Computed values

When trigonal MoW2NbS8 (P3m1, trigonal) is calculated with r2SCAN+rVV10, the bulk modulus B0 is 58 GPa.
When LaSiAsP2 (Pna21) is calculated with DFT-r2SCAN, the bulk modulus B0 is 65 GPa.
We ran DFT-r2SCAN on Mn5TeCl9 (P21212) and found that its bulk modulus B0 is 41 GPa.
We ran DFT-r2SCAN on hexagonal Ni6ScSi4 (P-6m2, hexagonal) and found that its bulk modulus B0 is 192 GPa.
When rhombohedral TlClO3 (R3m, rhombohedral) is calculated with DFT-r2SCAN, the bulk modulus B0 is 24 GPa.
We ran r2SCAN+rVV10 on rhombohedral Bi2Ag3K2Cs (R-3m, rhombohedral) and found that its bulk modulus B0 is 22 GPa.
When orthorhombic Sm7Li8Ge10 (Cmmm, orthorhombic) is calculated with DFT-r2SCAN, the bulk modulus B0 is 66 GPa.
We ran SevenNet-0 (machine-learned potential) on NiBiSe (Pmn21) and found that its bulk modulus B0 is 81 GPa.